Calculated properties

| Crystal | Space group | Method | Result |
|---|---|---|---|
| BaCaPdAg | C2 | r2SCAN+D3(BJ) | unit cell volume 226.4 Å³; number of atoms in the cell 8 |
| Zr6IrBi2 | P-62m | r2SCAN | cell volume V 203.8 Å³; number of atoms in the cell 9 |
| Al4PAsSb2 | R3m | r2SCAN | volume of the unit cell (hexagonal axes) 610.2 Å³; number of atoms in the cell 24 |
| paratellurite (TeO2) | - | PBE0 | volume of the unit cell 183.6 Å³; number of atoms in the cell 12 |
| Ti3Se5Te | P3m1 | r2SCAN+D3(BJ) | unit-cell volume (Z = 1) 204.2 Å³ |
| HfZr3V4Ge4 | I4mm | PBEsol | conventional cell volume 392.1 Å³; number of formula units Z 2; volume per atom 16.34 Å³ |
| CdAl2GeN4 | Pmn2_1 | r2SCAN | volume of the conventional unit cell 187.0 Å³; number of formula units Z 2 |
| BaSr4O5 | C2/m | PBEsol | unit cell volume 353.1 Å³; number of formula units Z 2; volume per atom 17.66 Å³ |
| TaMo3Ni2 | Fmm2 | EAM (force field) | unit cell volume 344.8 Å³; number of formula units Z 4 |
| Cd2AlSbSe2 | P3m1 | r2SCAN+rVV10 | unit cell volume 171.4 Å³; number of atoms in the cell 6 |
| RbAgPu2S4 | Cmcm | r2SCAN+rVV10 | unit cell volume (32 atoms) 811.2 Å³ |
| Rb2GeClBr3 | Immm | PBEsol | unit cell volume (14 atoms) 476.0 Å³ |
| BiSbSe3 | Immm | r2SCAN | cell volume 552.3 Å³; number of atoms in the cell 20 |
| OH2SeCl4 | P1 | r2SCAN+D4 | conventional cell volume 167.8 Å³; number of formula units Z 1; volume per atom 20.97 Å³ |
| CaCd2P2 | P-3m1 | MACE-MPA-0 (machine-learned potential) | unit cell volume 115.0 Å³; number of formula units Z 1 |
| TiAlSi | Cmcm | r2SCAN | volume of the conventional unit cell 178.4 Å³; number of formula units Z 4 |
| Co2NiCu | P-6m2 | PBE | volume of the conventional unit cell (Z = 1) 44.69 Å³ |
| Ba3AlO | Pm-3m | SevenNet-0 (machine-learned potential) | unit cell volume (5 atoms) 170.8 Å³; volume per atom 34.17 Å³ |
| Zr3GeO8 | I-42m | rigid-ion Morse (force field) | unit cell volume (24 atoms) 265.9 Å³; volume per atom 11.08 Å³ |
| Li5Fe3As2O10 | P1 | r2SCAN+U | volume of the unit cell (40 atoms) 378.0 Å³ |
| ScAuZn | Cmcm | r2SCAN+rVV10 | unit cell volume (Z = 4) 212.7 Å³ |
| CsInTe2 | I-42d | r2SCAN+rVV10 | unit cell volume (16 atoms) 678.6 Å³ |
| Li2CaSiO4 | Pmn2_1 | r2SCAN | unit-cell volume (16 atoms) 170.4 Å³ |
| Sn7Ge | P-43m | CHGNet 0.3.0 (machine-learned potential) | cell volume 281.7 Å³; number of formula units Z 1 |
| Co8Rh15TiS32 | R3m | r2SCAN | conventional cell volume (hexagonal axes, Z = 3) 2839 Å³ |
| TaNi | P4/nmm | r2SCAN | volume of the unit cell 57.01 Å³; number of formula units Z 2 |
| PdPtNi6B4 | Amm2 | PET-OMat-S (machine-learned potential) | unit cell volume 232.1 Å³; number of formula units Z 2 |
| Cr2Ni5Rh | I4/mmm | OFR2 | conventional cell volume 179.4 Å³; number of atoms in the cell 16 |
| rhombohedral WS2 | - | rVV10 | volume of the unit cell (hexagonal axes, 9 atoms) 167.1 Å³ |
| NaAgGaBO4 | I-4 | r2SCAN | cell volume (16 atoms) 175.0 Å³ |
| HfTaNb | Cm | PET-OMat-S (machine-learned potential) | cell volume V (Z = 2) 116.9 Å³ |
| Na2LaBiTe3S | Pm | OFR2 | volume of the conventional unit cell 243.3 Å³; number of formula units Z 1 |